Calculated properties

When SnCu (P6/mmm) is calculated with GAM, the conventional cell volume is 122.9 Å³ and the number of formula units Z is 3.

When VAg2 (C2/m) is calculated with PET-OMAD-S (machine-learned potential), the conventional cell volume is 191.1 Å³ and the number of formula units Z is 4.

We ran SevenNet-0 (machine-learned potential) on Cu₂Ge₄Sb₅As (Cm) and found that its conventional cell volume is 663.1 Å³, its number of atoms in the cell is 24 and its volume per atom is 27.63 Å³.

We ran r²SCAN+D3(BJ) on SnTeS₄ (P2/m) and found that its conventional cell volume is 142.9 Å³ and its number of atoms in the cell is 6.

We ran r²SCAN+U on Sr₂VMoO₆ (I4/m) and found that its conventional cell volume (Z = 2) is 244.0 Å³.

When Ag₂HgGeSe₃S (Cm) is calculated with r²SCAN+rVV10, the conventional cell volume (Z = 2) is 399.2 Å³.

When YSc₂RhGa₃Ge₂ (Amm2) is calculated with r²SCAN, the conventional cell volume is 323.8 Å³ and the number of formula units Z is 2.

We ran SevenNet-l3i5 (machine-learned potential) on HfPd₄AuZn₂ (R3̄m) and found that its conventional cell volume (hexagonal axes, 24 atoms) is 387.1 Å³ and its volume per atom is 16.13 Å³.

We ran HSE on aluminium arsenate (P2₁) and found that its conventional cell volume is 186.2 Å³ and its number of formula units Z is 2.

When BaAs3 (C2/m) is calculated with B3PW91, the conventional cell volume (Z = 4) is 454.9 Å³.

When ZrTiAg8 (C2/m) is calculated with r²SCAN, the conventional cell volume (20 atoms) is 351.3 Å³.

We ran r²SCAN+rVV10 on Y4Bi2N (I4/mmm) and found that its conventional cell volume (Z = 2) is 352.8 Å³.

When PdSn2 (Fm-3m) is calculated with GGA-PBEsol, the conventional cell volume is 267.6 Å³ and the number of atoms in the cell is 12.

When Ag₂CuGa₂ (C2/m) is calculated with r²SCAN, the conventional cell volume (Z = 2) is 156.2 Å³.

We ran r²SCAN+D3(BJ) on Cd₄Zn₃S₆Se (R3m) and found that its conventional cell volume (hexagonal axes, Z = 3) is 960.9 Å³.

When NiPt₃Pd₈Tl₄ (I4/mmm) is calculated with SOGGA, the conventional cell volume is 505.2 Å³, the number of atoms in the cell is 32 and the volume per atom is 15.79 Å³.

When WNi₄ (I4/m) is calculated with r²SCAN+rVV10, the conventional cell volume (Z = 2) is 112.5 Å³.

We ran GGA-PBE on SrLaPt (Cmcm) and found that its conventional cell volume is 416.6 Å³ and its number of formula units Z is 4.

We ran r²SCAN on B2 MgSc (Pm3̄m) and found that its conventional cell volume (Z = 1) is 46.56 Å³ and its volume per atom is 23.28 Å³.

When B20 ruthenium monosilicide is calculated with PET-OMat-S (machine-learned potential), the conventional cell volume (8 atoms) is 106.1 Å³.

We ran PET-OMat-S (machine-learned potential) on D019 Ti₃Ga and found that its conventional cell volume is 130.9 Å³ and its number of formula units Z is 2.

We ran r²SCAN on monazite-type CaSeO4 (P21/c) and found that its conventional cell volume is 314.4 Å³ and its number of atoms in the cell is 24.

We ran GGA-PBEsol on KAuC₂ (P4₂/mmc) and found that its conventional cell volume (8 atoms) is 195.1 Å³.

When BaCdBe₂Cl₈ (R3̄) is calculated with r²SCAN, the conventional cell volume (hexagonal axes, 36 atoms) is 824.0 Å³ and the volume per atom is 22.89 Å³.

We ran r²SCAN+rVV10 on Mg₂HgI₄ (R3̄m) and found that its conventional cell volume (hexagonal axes, 21 atoms) is 732.3 Å³.

When Sc₃O₄Br (P4/mmm) is calculated with GGA-PBEsol, the conventional cell volume is 113.1 Å³ and the number of formula units Z is 1.

We ran r²SCAN on Y2CoSn6 (Cmmm) and found that its conventional cell volume (Z = 2) is 434.5 Å³.

When 4H-carborundum is calculated with DFT-LDA, the conventional cell volume (8 atoms) is 80.60 Å³.

When TaTi2Mo5 (I4/mmm) is calculated with r²SCAN, the conventional cell volume is 253.9 Å³, the number of atoms in the cell is 16 and the volume per atom is 15.87 Å³.

We ran PET-OMAD-S (machine-learned potential) on ZrW₃B₄ (Pmm2) and found that its conventional cell volume (Z = 1) is 86.89 Å³.

When Ag₂ClBr (Amm2) is calculated with GGA-PBEsol, the conventional cell volume is 169.2 Å³ and the number of formula units Z is 2.

We ran r²SCAN on KSb (P2₁/c) and found that its conventional cell volume (16 atoms) is 617.3 Å³.